Simulation summary

crystal & symmetry & functional & result \\
\hline
monoclinic Y2O5Te & P2_1/m, no. 11 & r2SCAN meta-GGA & unit-cell volume (16 atoms) 247.8 Å³ \\
monoclinic WTa6Ge7 & C2/m, no. 12 & DFT-LDA & volume of the unit cell 475.4 Å³; number of formula units Z 2 \\
Mg2ScGe & P4/mmm & MS0 & volume of the conventional unit cell (4 atoms) 78.25 Å³ \\
BaSb2O6 & C2/m & r2SCAN meta-GGA & unit cell volume 290.5 Å³; number of formula units Z 2 \\
tetragonal MgCaF4 & I4_1md, no. 109 & PBE0 & unit-cell volume 322.3 Å³; number of atoms in the cell 24; volume per atom 13.43 Å³ \\
AgCuCl2 & I-42d & DFT (PBE) & unit cell volume 375.7 Å³; number of formula units Z 4; volume per atom 23.48 Å³ \\
tetragonal PaBO4 & I4_1/amd, no. 141 & r2SCAN meta-GGA & unit-cell volume (Z = 4) 262.8 Å³ \\
Ag2SnBr4 & I4/mmm & r2SCAN+rVV10 & volume of the conventional unit cell (14 atoms) 387.9 Å³ \\
Cd3GaN & Pm-3m & r2SCAN+SOC & unit cell volume 95.87 Å³; number of atoms in the cell 5; volume per atom 19.17 Å³ \\
rhombohedral Cu2PdSc4Mg & R-3m, no. 166 & PET-OMAD-S (machine-learned potential) & unit cell volume (hexagonal axes) 433.0 Å³; number of formula units Z 3 \\
hexagonal TaHf2B6 & P6/mmm, no. 191 & r2SCAN-L & volume of the conventional unit cell (9 atoms) 86.54 Å³; volume per atom 9.616 Å³ \\
rocksalt scandium antimonide & - & DFT (PBEsol) & volume of the unit cell (8 atoms) 195.7 Å³ \\
rhombohedral Np3ScNa4S8 & R-3m, no. 166 & r2SCAN meta-GGA & unit cell volume (hexagonal axes, Z = 3) 1108 Å³ \\
AgInHf2O6 & P4/mmm & SCAN & volume of the conventional unit cell 129.9 Å³; number of atoms in the cell 10 \\
face-centered cubic titanium & - & DFT (PBEsol) & conventional cell volume 66.75 Å³; number of atoms in the cell 4 \\
Li3Ag & Fm-3m & DFT (PBEsol) & unit-cell volume 262.3 Å³; number of formula units Z 4 \\
orthorhombic SnNiDy & Pnma, no. 62 & r2SCAN meta-GGA & volume of the unit cell (12 atoms) 240.7 Å³ \\
orthorhombic Ni4GdSi & Cmmm, no. 65 & HSE06 hybrid DFT & cell volume V 162.6 Å³; number of formula units Z 2 \\
Cu2CoMnS4 & I-42m & r2SCAN meta-GGA & volume of the conventional unit cell (16 atoms) 302.1 Å³ \\
trigonal SnPb2SSe2 & P-3m1, no. 164 & DFT (PBEsol) & volume of the conventional unit cell (Z = 1) 160.9 Å³ \\
orthorhombic CdNaRbTeSe & Ama2, no. 40 & SevenNet-0 (machine-learned potential) & unit cell volume 692.3 Å³; number of formula units Z 4 \\
rhombohedral Cd2Pb2S3Te & R3m, no. 160 & PET-OMat-S (machine-learned potential) & cell volume (hexagonal axes) 783.1 Å³; number of formula units Z 3 \\
orthorhombic Ta2Ti & Cmcm, no. 63 & PET-OMAD-S (machine-learned potential) & unit cell volume (Z = 4) 206.0 Å³ \\
tetragonal AuIn3Sb4 & P4/mmm, no. 123 & DFT (PBEsol) & cell volume (Z = 1) 210.1 Å³ \\
cubic ZnIr2Sc & Fm-3m, no. 225 & r2SCAN meta-GGA & unit cell volume 240.3 Å³; number of formula units Z 4 \\
bixbyite In2O3 & Ia-3 & HSEsol & cell volume 1018 Å³; number of atoms in the cell 80; volume per atom 12.72 Å³ \\
cubic Mg2SiO4 (magnesium orthosilicate) & Fd-3m, no. 227 & SCAN+rVV10 & unit cell volume 517.1 Å³; number of atoms in the cell 56 \\
rock-salt HfC & Fm-3m & DFT (PBE) & unit cell volume (Z = 4) 100.3 Å³ \\
cubic germanium monosulfide & Fm-3m, no. 225 & rev-vdW-DF2 & unit cell volume (Z = 4) 158.2 Å³; volume per atom 19.78 Å³ \\
monoclinic Cr2InKO8 & C2/m, no. 12 & r2SCAN meta-GGA & unit cell volume 387.4 Å³; number of atoms in the cell 24 \\
monoclinic ZnMgGe2Te6 & Pm, no. 6 & PET-OMAD-S (machine-learned potential) & cell volume V 562.7 Å³; number of atoms in the cell 20; volume per atom 28.13 Å³ \\
hexagonal AuAgCa2P2 & P-6m2, no. 187 & r2SCAN meta-GGA & unit-cell volume 124.9 Å³; number of atoms in the cell 6; volume per atom 20.82 Å³ \\